formula	symmetry	system	functional	remark	result
La2HfO5(101) surface	Pnma, #62	terminated by half a plane of O, with Hf beneath, from the bulk band edges	r2SCAN meta-GGA	-	surface electron affinity 1.3 eV
Mg2AgIn	Pmm2, #25	-	r2SCAN meta-GGA	-	electrons per atom (filled shells, Ag 4d) 9.9; band centre from the Fermi level (filled shells, Ag 4d) -5.25 eV; electrons per atom (filled shells, In 5s) 1.5; band centre from the Fermi level (filled shells, In 5s) -5.81 eV; electrons per atom (filled shells, In 5p) 3.2; band centre from the Fermi level (filled shells, In 5p) -3.02 eV
BaPdN	P42/mmc, #131	-	r2SCAN meta-GGA	-	nearest neighbours (Pd–N) 1.96 Å; nearest neighbours (Ba–N) 2.84 Å
Zr5Al2C3	R-3m, #166	temperature: 300	PET-OMAD, anharmonic (SCPH), on a structure that the potential relaxed and DFT didn't	-	lowest static frequency in the superlattice at 300 K by SCPH in a learned potential 34 cm⁻¹; static frequency of the softest mode that doubles the cell at 300 K by SCPH in a learned potential 34 cm⁻¹; anharmonicity σ, with zero-point motion, at 300 K by SCPH in a learned potential 0.17; vibrational free energy at 300 K by SCPH in a learned potential 23.0 meV per atom; temperature from which it is stable by SCPH in a learned potential 0.0 K; anharmonicity σ, without zero-point motion, at 300 K by SCPH in a learned potential 0.16
a-Ge–Sb–Te–S (35 at.% Ge, 21 at.% Sb, 13 at.% Te and 31 at.% S)	-	-	r²SCAN+rVV10	a learned potential made the glass; this method failed its lab check; its conductivities tend to be low	Allen-Feldman thermal conductivity at 300 K 0.177 W/(m K); thermal diffusivity at 300 K 0.126 mm²/s
TiV4Ru5	P4/mmm, #123	-	r2SCAN meta-GGA	-	volume 14 Å³/atom
amorphous aluminum yttrium oxide (Al0.62Y0.38O1.5)	-	-	r²SCAN+rVV10	a learned potential made the glass	Cahill-Pohl minimum thermal conductivity at 300 K 1.2 W/(m K); Cahill-Pohl minimum thermal conductivity at high temperature 1.4 W/(m K); longitudinal speed of sound 6.47 km/s; transverse speed of sound 3.52 km/s
NiMnO(BO3)	Pc, #7	-	r²SCAN+U	-	magnetic moment 0.0 μB/atom
Cs2Tl2PdSn2Te9	P4/mbm, #127	-	r²SCAN+rVV10	-	volume 35 Å³/atom
RbZnP(11-20) surface	P63/mmc, #194	d_slab = 6.1 Å	DFT-LDA	-	surface ionization energy 3.8 eV
Ca4Sn3Te7(0001) surface	R-3m, #166	-	r²SCAN+rVV10	may be polar	surface energy 1.0 J/m2
Cu2Al	Fm-3m	-	r²SCAN-L	-	calculated band gap 0.0 eV
a-Ge–Se–S (37 at.% Ge, 13 at.% Se and 50 at.% S)	-	-	r²SCAN with HSE06's shift	a learned potential made the glass	refractive index at 1550 nm 2.318
BaSrZr2As4O16	C2/m, #12	under +2.4% shear between [010] and [001]	DFT (PBEsol)	-	energy relative to the unstrained cell 0.765 meV/atom; shear stress 0.661 GPa
Cs2Li2USe4	C2/m	-	r²SCAN+rVV10	-	largest spin moment within a sphere 1.99 μB
Fd-3m YNi2(110) on Pm-3m BaZrO3(110)	-	-	r²SCAN+rVV10	this method failed a lab check: work of separation	work of separation 1.81 J/m²
CePuH2I4	P-6m2, #187	-	r²SCAN+rVV10	-	electron mass (in the ab plane) 7.7 m_e
B19 VPt	Pmma, #51	-	DFT (PBEsol)	-	lowest optical phonon at the zone centre (negative if imaginary) 94.86 cm⁻¹
TiMoAs2	P-3m1	-	r2SCAN meta-GGA	-	quadrupole coupling size (Mo) 2.54 MHz; highest NQR line (Mo) 0.763 MHz; field gradient Vzz (As) -3.98 ×10²¹ V/m²; field gradient's asymmetry (As) 0.00; quadrupole coupling size (As) 29.9 MHz; highest NQR line (As) 15.0 MHz
Fe6Ga5	C2/m	-	r2SCAN meta-GGA	-	states at the Fermi level per eV per atom of its element (Fe 3d) 0.54; states at the Fermi level per eV per atom of its element (Ga 4s) 0.036; states at the Fermi level per eV per atom of its element (Ga 4p) 0.17
Nb3SI3Br3Cl	P3m1, #156	-	r²SCAN+rVV10	-	electron effective mass 2.40 m_e
AgP2(10-1) surface	P21/c, #14	P-terminated, with P and Ag beneath	r2SCAN meta-GGA	-	work function 5.4 eV
PbTi3O7	P21/m	electrons	HSE06 with spin–orbit coupling	-	highest power factor over relaxation time (300 K) 12 ×10¹⁰ W/(m K² s); highest power factor over relaxation time (600 K) 19 ×10¹⁰ W/(m K² s); highest power factor over relaxation time (900 K) 23 ×10¹⁰ W/(m K² s)
wurtzite-stannite Cu2ZnSnS4	-	erbium on the copper site	r²SCAN with HSE06 band edges	further charges may be stable	emission width at 300 K (hole capture at charge +1) 0.35 eV